CdI2-type PdTe₂ / revPBE / cell volume: 78.74 Å³ / number of formula units Z: 1
ZrFeGa (space group P-62m) / r²SCAN / cell volume (Z = 3): 138.1 Å³ / volume per atom: 15.34 Å³
Cs₃AgPd₂F₉ (space group P3̄m1) / r²SCAN / cell volume (15 atoms): 254.2 Å³
In₄GeSb₂S (space group I4̄2m) / CAM-B3LYP / cell volume (Z = 2): 501.5 Å³
Hg₂SbI (space group P3m1) / GGA-PBEsol / cell volume (4 atoms): 128.3 Å³
Sr₁₆Ca₇NiTiW₇O₄₈ (space group P1) / r2SCANh / cell volume (80 atoms): 1090 Å³
Ti4AlGe (space group I422) / SCAN+rVV10 / cell volume (Z = 2): 196.2 Å³ / volume per atom: 16.35 Å³
NiZrN₂ (space group I4₁/amd) / r²SCAN / cell volume (16 atoms): 172.6 Å³ / volume per atom: 10.79 Å³